Simulation summary

With GW (G0W0 from r2SCAN), we obtain for Si2BP (I-42d) a calculated smallest direct gap of 1.07 eV, a VBM quasiparticle weight Z of 0.78 and a QP weight at the CBM of 0.80.
With r²SCAN, we obtain for Pd4Ge (P-1) a stiffness coefficient c11 of 218 GPa, a stiffness coefficient c12 of 137 GPa, a stiffness coefficient c13 of 142 GPa, a stiffness coefficient c22 of 198 GPa, a stiffness coefficient c23 of 132 GPa and a stiffness coefficient c33 of 247 GPa.
Calculations on lanthanum incorporated on the strontium sublattice in ordered Sr0.75Ca0.25HfO3 (Pm) (site 1a at 0.48 0 0.51, in the growth that favours it most) with r2SCAN with HSE06 band edges (remark: further charges may be stable) yield a defect formation energy at the valence band maximum (q = +1) of -4.81 eV.
Calculations on a two-dimensional (2D) nanosheet of Ta3TeI7 (P63mc) (2 layers) with r2SCAN+D3(BJ)+SOC yield a cleavage energy of 0.33 J/m2.
With PET-OMat-S (machine-learned potential), we obtain for CuPtCo2 (P4mm) (remark: without LO-TO splitting) a highest-frequency Γ mode without LO–TO splitting of 254 cm-1.
Calculations on clinoenstatite (magnesium metasilicate) with r²SCAN yield a 3p-projected electron count per Si site in the occupied bands of 0.9, a Si 3p-band center vs. VBM (occupied states) of -4.45 eV, a 2p-projected electron count per O site in the occupied bands of 5.3 and an O 2p-band center vs. VBM (occupied states) of -2.65 eV.
With r²SCAN, we obtain for Pd2AgS3 (P-3m1) (at 300 K) a phonon frequency below which 50% of the heat is carried for a grain size of 100 nm of 66 cm-1 and a phonon frequency below which 90% of the heat is carried for a grain size of 100 nm of 268 cm-1.
Calculations on UCoKN3 (P21/m) with r²SCAN yield a mean atomic volume of 16.9 Å³ per atom.